DFT results

- LiZrIrSn [F-43m]: r²SCAN+rVV10 magnetic moment per atom 0.00 Bohr magnetons per atom
- Magnus' green salt (dichlorodiammineplatinum(II)): r²SCAN+rVV10 5d-projected electron count per Pt site in the occupied bands 8.6, VBM-referenced center of mass of the occupied Pt 5d partial DOS -3.19 eV, 2p-projected electron count per N site in the occupied bands 4.2, VBM-referenced center of mass of the occupied N 2p partial DOS -8.64 eV, 1s-projected electron count per H site in the occupied bands 0.4, VBM-referenced center of mass of the occupied H 1s partial DOS -9.49 eV
- Sn1 Ta3 V8 [P3m1]: r2SCAN meta-GGA ratio of absorption cross-section to particle volume for a small sphere suspended in water at wavelengths of 400 to 700 nm 10 μm²/μm³, ratio of absorption cross-section to particle volume for a small sphere suspended in water at wavelengths of 700 to 1350 nm 3.8 μm²/μm³
- Be1 Cd1 S1 Se1 [Pmc2₁]: r²SCAN+D3(BJ) lowest optical phonon frequency at Γ (imaginary shown as negative) 51.58 cm^-1, ε_∞ (isotropic average) 5.705, mean long-wavelength refractive index 2.388
- Ca4 Hg1 Sn2 [R-3m]: PET-OMat-S (machine-learned potential) C44 23.03 GPa, ν_H 0.215, polycrystalline longitudinal sound velocity 3.744 km s⁻¹, isotropic aggregate V_S 2.255 km s⁻¹, elastic-constant Debye temperature T_D 234.3 K
- Fe2 Ge1 Ru1 [F-43m]: r2SCAN meta-GGA interband part of Im ε(ω) at a photon energy of 0.5 eV 28, interband part of Im ε(ω) at a photon energy of 0.75 eV 20, interband part of Im ε(ω) at a photon energy of 1 eV 21, interband part of Im ε(ω) at a photon energy of 1.25 eV 22, interband part of Im ε(ω) at a photon energy of 1.5 eV 16, interband part of Im ε(ω) at a photon energy of 2 eV 34
- InₓAl₁₋ₓN (x = 0.1875)/InₓGa₁₋ₓN (x = 0.0625) interface on ZnO(0001): HSE06 + spin-orbit coupling conduction band discontinuity ΔE_c (positive if higher in In₀.₀₆₂₅Ga₀.₉₃₇₅N) -0.535 eV, computed bandgap of In₀.₁₈₇₅Al₀.₈₁₂₅N 3.665 eV, computed bandgap of In₀.₀₆₂₅Ga₀.₉₃₇₅N 2.900 eV
- C6H6N4NiS2 [P212121]: r²SCAN+rVV10 computed E_g (direct) 2.32 eV
- O11 Sc2 Si4 [P-1]: r2SCAN meta-GGA static dielectric constant κ 8.7
- wurtzite ZnS [P63mc], interstitial S: r²SCAN with HSE06 band edges (+1/+2) CTL above the VBM 0.00 eV, (+1/+2) CTL below the CBM 3.44 eV, (0/+1) CTL above the VBM 0.64 eV, (0/+1) CTL below the CBM 2.79 eV, (-2/0) CTL above the VBM 3.12 eV, (-2/0) CTL below the CBM 0.31 eV
- ordered Mg₀.₅Zn₀.₅Se₀.₇₅Te₀.₂₅ [Pm]: PET-OMAD-S (machine-learned potential) lowest optical phonon frequency at Γ (imaginary shown as negative) 43.51 cm^-1
- 21R-SiC [R3m], +3.6% uniaxial strain along [1-100], other dimensions held: HSE06 hybrid DFT computed band gap 2.52 eV; vs experiment: unstrained SiC (21R, R3m): band gap = 2.86 eV (4.2 K, indirect, exciton gap (exciton binding energy not added))